{"formula": "HfTa2C3", "sg": "Immm", "xc": "PET-OMat-S (machine-learned potential)", "unit cell volume (12 atoms) [Å³]": 139.2}
{"formula": "CSi₃", "sg": "#156", "xc": "DFT (PBEsol)", "unit cell volume (Z = 1) [Å³]": 58.18}